First-principles data

1. Li2CaAg2P2 (space group R-3m), -2.4% biaxial strain in the (10-10) plane, other dimensions held: r²SCAN mean distance to the nearest neighbour 2.562 Å, shortest distance from Li to its first shell of neighbours 2.494 Å, longest distance from Li to its first shell of neighbours 3.295 Å
2. (11-20)-oriented Sr2NiCu surface (space group R3m), 6.2 Å film: r²SCAN mean distance to the nearest neighbour 2.687 Å, distance between the film's outermost nuclei 4.206 Å, shortest distance between two atoms 2.301 Å
3. CrMn2Si (space group Fm-3m), (110) surface, 5.9 Å film: PBEsol (remark: doubtful) mean distance to the nearest neighbour 2.364 Å, distance between the film's outermost nuclei 4.304 Å, shortest distance between two atoms 2.345 Å
4. HfSn4Se10 (space group P-3m1), +1% biaxial strain in the (0001) plane, other dimensions held: r²SCAN+D3(BJ) mean distance to the nearest neighbour 2.712 Å, shortest distance from Hf to its first shell of neighbours 2.686 Å, longest distance from Hf to its first shell of neighbours 2.686 Å
5. BaAu3Ga2 (space group P6/mmm), on the lattice of BaPd3Ga2: PBEsol mean distance to the nearest neighbour 2.699 Å, mean distance from the Au site to its 8 nearest neighbours 2.718 Å
6. Sn5Pb3Si2 (space group Imm2), on the lattice of Sn5Ge3Si2: r²SCAN mean distance to the nearest neighbour 2.592 Å, mean distance from the Pb site to its 4 nearest neighbours 2.705 Å
7. Cs3RbGa4H4 (space group Pm): r²SCAN (remark: doubtful) mean distance to the nearest neighbour 2.040 Å, lattice constant c 11.57 Å
8. (100)-oriented Cd3Zn2Se2Te3 surface (space group Imm2), 8.7 Å film: HSE06 mean distance to the nearest neighbour 2.609 Å, distance between the film's outermost nuclei 7.635 Å, shortest distance between two atoms 2.418 Å
9. Pd5Cu3 (space group I4mm), on the lattice of Ag5Cu3: r²SCAN mean distance to the nearest neighbour 2.686 Å, mean distance from the Pd site to its 12 nearest neighbours 2.807 Å
10. HgRhNiIn (space group F-43m), on the lattice of MgRhNiIn: r²SCAN mean distance to the nearest neighbour 2.693 Å, mean distance from the Hg site to its 8 nearest neighbours 2.693 Å
11. C3H9ClSi (space group P21/m), +3.6% shear strain between [001] and [010]: HSE06+D3 mean distance to the nearest neighbour 1.218 Å, shortest distance from H to its first shell of neighbours 1.090 Å, longest distance from H to its first shell of neighbours 1.093 Å
12. Ge4SeTe3 (space group Pmc21), +3% biaxial strain in the (001) plane, other dimensions held: r²SCAN+rVV10 mean distance to the nearest neighbour 2.695 Å, shortest distance from Se to its first shell of neighbours 2.555 Å, longest distance from Se to its first shell of neighbours 2.677 Å
13. Ag5Tl3 (space group C2/m), on the lattice of Ag5Al3: r²SCAN mean distance to the nearest neighbour 2.751 Å, mean distance from the Tl site to its 12 nearest neighbours 2.890 Å
14. (100)-oriented SrScIn surface (space group P4/nmm), 7.4 Å film: r²SCAN mean distance to the nearest neighbour 3.053 Å, distance between the film's outermost nuclei 4.872 Å, shortest distance between two atoms 2.876 Å
15. Zr2N2O (space group C2/m), (100) surface, 15.6 Å film: r²SCAN mean distance to the nearest neighbour 2.112 Å, distance between the film's outermost nuclei 14.23 Å, shortest distance between two atoms 2.026 Å
16. Y3Rh2Ag (space group P4/mmm), on the lattice of Sc3Rh2Ag: r²SCAN mean distance to the nearest neighbour 2.820 Å, mean distance from the Y site to its first shell of neighbours 2.958 Å